Within HSE06, tetragonal As4Ga2GeHg [I-4] is found to have a unit cell volume (16 atoms) of 385.9 Å³.
monoclinic AlIn2S4Tl [C2/c] was studied in r²SCAN, where its conventional cell volume equals 1738 Å³, its number of atoms in the cell equals 64 and its volume per atom equals 27.15 Å³.
Within PBEsol, Rb3KS2 [P-4m2] is found to have a unit cell volume of 219.1 Å³, a number of formula units Z of 1 and a volume per atom of 36.52 Å³.
Within PBEsol, Ta2VMoGa2 [P-4m2] is found to have a unit cell volume (6 atoms) of 92.42 Å³ and a volume per atom of 15.40 Å³.
hexagonal beryllium (Be) [P63/mmc] was studied in r²SCAN, where its cell volume V equals 15.82 Å³ and its number of atoms in the cell equals 2.
trigonal AlInLa2Pd4 [P-3m1] was studied in PET-OMat-S (machine-learned potential), where its volume of the unit cell equals 174.5 Å³ and its number of formula units Z equals 1.
Within r²SCAN+SOC, SrNb2Pt2 [I4/mmm] is found to have a unit cell volume of 217.3 Å³ and a number of atoms in the cell of 10.
tetragonal ordered Mg0.25Zn0.75Se [P-4m2] was studied in SevenNet-l3i5 (machine-learned potential), where its unit cell volume (8 atoms) equals 195.8 Å³.